{"compound": "monoclinic Cu2Ge3O8", "space_group": "C2/m, monoclinic", "system": "T/K = 300", "method": "DFT-r2SCAN", "lattice thermal conductivity (a) [W/(m K)]": 8.8, "lattice thermal conductivity (b) [W/(m K)]": 12, "lattice thermal conductivity (c) [W/(m K)]": 11}
{"compound": "monoclinic La5O12V2", "space_group": "C2, monoclinic", "system": "T/K = 300", "method": "r2SCAN+U", "lattice thermal conductivity [W/(m K)]": 2.3, "isotopically pure lattice thermal conductivity [W/(m K)]": 2.3, "lattice thermal conductivity in 100 nm grains [W/(m K)]": 1.9, "lattice thermal diffusivity [mm²/s]": 1.0, "isochoric heat capacity [MJ/(m³ K)]": 2.23, "heat capacity weighted anharmonic linewidth percent of frequency": 4.6}